PBEsol+DMFT gives the (0 1 0) face of Y₃RhPd₂InSn₂ (space group Amm2) (thickness t = 6.6 Å) a γ of 12.348 mJ/(mol K²).
PBEsol+DMFT gives Hf₃MnP₄ (space group P3m1) a γ of 11.040 mJ/(mol K²).
PBEsol+DMFT predicts that Hf₂FeCo₆ (space group C2/m) has a γ of 120.06 mJ/(mol K²).
PBEsol+DMFT gives NiVO4 (space group P2/c) (-2.25% uniaxial strain along [010]) a γ of 30.702 mJ/(mol K²).
PBEsol+DMFT gives TaCo (space group Pm-3m) (remark: not the ground state) a γ of 15.676 mJ/(mol K²).
PBEsol+DMFT predicts that Mg₂Fe₃Ge (space group R3̄m) has a γ of 84.00 mJ/(mol K²).
PBEsol+DMFT predicts that Nb₃SeS (space group Cmcm) has a γ of 4.350 mJ/(mol K²).
PBEsol+DMFT predicts that V₅Te₂ (space group I4/mmm) (with the lattice vectors of V₅Se₂) has a γ of 21.350 mJ/(mol K²).
PBEsol+DMFT gives Nb₂WZn (space group P4/mmm) a γ of 3.364 mJ/(mol K²).
PBEsol+DMFT gives Sr₂RuNbO₆ (space group Fm3̄m) a γ of 39.82 mJ/(mol K²).
PBEsol+DMFT gives the (0 1 0) face of RuCuO₄ (space group P2₁/c) (thickness t = 8.7 Å) a γ of 13.116 mJ/(mol K²).
PBEsol+DMFT predicts that Sc₂MoB₆ (space group P6/mmm) has a γ of 3.528 mJ/(mol K²).
PBEsol+DMFT gives MgTiGa₂ (space group P4/mmm) (+1.6% axial strain in the [001] direction) a γ of 4.384 mJ/(mol K²).
PBEsol+DMFT predicts that infinite-layer CaCuO₂ (+3.6% [001]/[100] shear strain) has a γ of 3.664 mJ/(mol K²).
PBEsol+DMFT predicts that TiVNb2N2 (space group Imm2) has a γ of 13.992 mJ/(mol K²).
PBEsol+DMFT gives NiSbTe (space group P213) a γ of 4.206 mJ/(mol K²).
PBEsol+DMFT predicts that CrCu₃Te₂Se₂ (space group Cmm2) has a γ of 65.304 mJ/(mol K²).
PBEsol+DMFT gives Ni3Sb (space group P63/mmc) a γ of 11.900 mJ/(mol K²).
PBEsol+DMFT predicts that γ′-Ni₃Ga has a γ of 22.960 mJ/(mol K²). Experimentally, Ni3Ga (Pm-3m) has a Sommerfeld coefficient of 24 mJ/(mol K²) (Cu3Au type).
PBEsol+DMFT predicts that Li₂PdGa (space group F4̄3m) has a γ of 3.292 mJ/(mol K²).
PBEsol+DMFT predicts that WCo5 (space group Cmmm) (+1.2% biaxial strain in the (001) plane) has a γ of 36.468 mJ/(mol K²).
PBEsol+DMFT predicts that C54 TiGe₂ has a γ of 2.868 mJ/(mol K²).
PBEsol+DMFT predicts that Co2HfSiGe (space group I4mm) (3 + 3 superlattice) has a γ of 8.565 mJ/(mol K²).
PBEsol+DMFT gives TiCoB₃ (space group Cmcm) a γ of 2.525 mJ/(mol K²).